According to B3LYP, Pb7NiTi8O24 (Pm, no. 6) has a volume of the unit cell of 565.6 Å³ and a number of formula units Z of 1.
According to HSE06 hybrid DFT, Sr2CuSn3 (Cm, no. 8) has a volume of the unit cell of 334.2 Å³ and a number of atoms in the cell of 12.
At the DFT (PBEsol) level, GaAl2Bi3 (P3m1, no. 156) shows a volume of the unit cell (Z = 2) of 383.2 Å³ and a volume per atom of 31.93 Å³.
At the r2SCAN meta-GGA level, La2YIn3 (P4/mmm, no. 123) shows a volume of the unit cell (Z = 1) of 176.5 Å³.
At the r2SCAN meta-GGA level, Ni (Fm-3m) shows a volume of the unit cell of 42.07 Å³ and a number of atoms in the cell of 4.
According to r2SCAN+rVV10, Hg2Cd3Cl10 (R-3m, no. 166) has a volume of the unit cell (hexagonal axes) of 1435 Å³, a number of formula units Z of 3 and a volume per atom of 31.89 Å³.
According to DFT (PBEsol), ZrSiC2 (R3m) has a volume of the unit cell (hexagonal axes, Z = 3) of 158.0 Å³.
According to r2SCAN meta-GGA, SrAcIn (P63/mmc, no. 194) has a volume of the unit cell of 224.8 Å³, a number of formula units Z of 2 and a volume per atom of 37.46 Å³.
At the DFT (PBE) level, HfWO5 (I4mm) shows a volume of the unit cell of 275.9 Å³ and a number of atoms in the cell of 14.
According to vdW-DF-C09, VPtGa (F-43m, no. 216) has a volume of the unit cell (12 atoms) of 199.7 Å³.
At the r2SCAN meta-GGA level, K4U3O8(AsO4)2 (P21/c, no. 14) shows a volume of the unit cell of 836.5 Å³, a number of formula units Z of 2 and a volume per atom of 16.73 Å³.
At the r2SCAN meta-GGA level, L12 ZrRh3 shows a volume of the unit cell (4 atoms) of 60.68 Å³.
According to DFT (PBEsol), MgNbPt2 (P4/mmm, no. 123) has a volume of the unit cell of 62.49 Å³ and a number of formula units Z of 1.
At the r2SCAN meta-GGA level, Al2NbVO8 (Pmma, no. 51) shows a volume of the unit cell of 277.2 Å³ and a number of formula units Z of 2.
According to DFT (PBEsol), La2AlAs3 (P-6m2) has a volume of the unit cell (Z = 1) of 152.4 Å³.
At the r2SCAN meta-GGA level, Bi24V2O41 (C2, no. 5) shows a volume of the unit cell (134 atoms) of 2179 Å³.
At the DFT-LDA level, BaAuSi3 (I4mm, no. 107) shows a volume of the unit cell of 196.6 Å³ and a number of formula units Z of 2.
At the rigid-ion Morse (force field) level, CoO (I-4m2) (remark: doubtful) shows a volume of the unit cell of 48.05 Å³ and a number of formula units Z of 2.
At the r2SCAN meta-GGA level, MoNi4Cu2Bi (I-4m2, no. 119) shows a volume of the unit cell of 454.4 Å³ and a number of atoms in the cell of 32.
At the PET-OMat-S (machine-learned potential) level, Fe2P2O7 (C2/m, no. 12) (remark: doubtful: it relaxed to a cell whose proportions differ from the given one's by over 8%) shows a volume of the unit cell (Z = 2) of 252.8 Å³.
At the r2SCAN meta-GGA level, Ta4N5 (I4/m, no. 87) shows a volume of the unit cell (18 atoms) of 201.1 Å³.
At the r2SCAN meta-GGA level, FeNi6Ge (Fm-3m, no. 225) shows a volume of the unit cell of 351.0 Å³, a number of formula units Z of 4 and a volume per atom of 10.97 Å³.
At the DFT (PBEsol) level, BaSrTiSnO6 (I-4, no. 82) shows a volume of the unit cell (20 atoms) of 258.5 Å³.
At the r2SCAN meta-GGA level, CsLaHg2Cd2 (P63/mmc, no. 194) shows a volume of the unit cell of 407.8 Å³ and a number of formula units Z of 2.
At the vdW-DF-cx level, In2SeS (P3m1, no. 156) shows a volume of the unit cell of 127.9 Å³ and a number of formula units Z of 1.
At the EAM (force field) level, CoPt12Ni3 (P4/mmm, no. 123) shows a volume of the unit cell of 222.3 Å³ and a number of atoms in the cell of 16.
According to DFT (PBEsol), TiN has a volume of the unit cell (8 atoms) of 74.42 Å³.
According to DFT (PBEsol), Zr2MnTi3Nb3Au3 (Cmm2, no. 35) has a volume of the unit cell (Z = 2) of 411.9 Å³.
At the r2SCAN meta-GGA level, Cs3SbBr6 (Fm-3m, no. 225) shows a volume of the unit cell of 1868 Å³ and a number of atoms in the cell of 40.
According to optPBE-vdW, Ag3Ga (Pm-3m, no. 221) has a volume of the unit cell of 71.39 Å³ and a number of formula units Z of 1.
According to SevenNet-l3i5 (machine-learned potential), La2Ni3Ga (P-6m2, no. 187) has a volume of the unit cell of 121.4 Å³, a number of formula units Z of 1 and a volume per atom of 20.23 Å³.
At the r2SCAN meta-GGA level, Zr3AsTe3 (P63/m, no. 176) shows a volume of the unit cell (Z = 2) of 409.2 Å³.